Calculated properties

tetragonal AlAu5Zn4 (space group P4/mmm); PET-MAD-S 1.6 (machine-learned potential) (remark: doubtful: it relaxed to a cell whose proportions differ from the given one's by over 8%); volume of the conventional unit cell (10 atoms): 157.0 Å³
cubic GeTe (space group Fm-3m); r²SCAN; volume of the conventional unit cell (Z = 4): 211.7 Å³; volume per atom: 26.46 Å³
monoclinic Cs2GeO3 (space group P21/c); r²SCAN; volume of the conventional unit cell: 1652 Å³; number of atoms in the cell: 72
monoclinic Bi6La12NiSe5 (space group C2/m); r²SCAN; volume of the conventional unit cell (Z = 2): 1561 Å³
ferroelectric LiNbO3 (space group R3c); PET-MAD-S 1.6+D3(BJ) (machine-learned potential); volume of the conventional unit cell (hexagonal axes): 311.1 Å³; number of formula units Z: 6
trigonal C2Hf3N (space group P-3m1); HSE12s+SOC; volume of the conventional unit cell: 73.05 Å³; number of formula units Z: 1; volume per atom: 12.17 Å³
TiTa3 (space group R-3m); EAM (force field); volume of the conventional unit cell (hexagonal axes): 214.9 Å³; number of formula units Z: 3
ZrHfSiGe (space group Pmmm); PET-OMat-S (machine-learned potential); volume of the conventional unit cell: 74.45 Å³; number of formula units Z: 1
ZrTiO4 (space group Pmc21); WC; volume of the conventional unit cell (12 atoms): 216.3 Å³
Cu2HgSnS3Te (space group Cm); r²SCAN+SOC; volume of the conventional unit cell (16 atoms): 372.9 Å³
trigonal C4Hf3Ti3 (space group P3m1); r²SCAN; volume of the conventional unit cell: 138.6 Å³; number of formula units Z: 1
NbMo (space group Fd-3m); r²SCAN+rVV10; volume of the conventional unit cell: 264.2 Å³; number of formula units Z: 8